Computed values

Formula, Symmetry, Method, Result
AlLaMgPt2, I-4m2, r²SCAN, states at the Fermi level per eV per atom of its element (La 5d) 0.77; states at the Fermi level per eV per atom of its element (La 4f) 0.11; states at the Fermi level per eV per atom of its element (Pt 5d) 0.20; states at the Fermi level per eV per atom of its element (Al 3p) 0.58
AuPtZn2, Pmm2, r²SCAN, states at the Fermi level per eV per atom of its element (Pt 5d) 0.20; states at the Fermi level per eV per atom of its element (Au 5d) 0.064; states at the Fermi level per eV per atom of its element (Zn 3d) 0.007
CrF4In2, I4/mmm, r2SCAN+U, states at the Fermi level per eV per atom of its element (In 5s) 0.017; states at the Fermi level per eV per atom of its element (In 5p) 0.37; states at the Fermi level per eV per atom of its element (Cr 3d) 0.36; states at the Fermi level per eV per atom of its element (F 2p) 0.027
IrPtSi2Zn4, P-6m2, r²SCAN, states at the Fermi level per eV per atom of its element (Ir 5d) 0.18; states at the Fermi level per eV per atom of its element (Pt 5d) 0.11; states at the Fermi level per eV per atom of its element (Zn 3d) 0.005; states at the Fermi level per eV per atom of its element (Si 3p) 0.22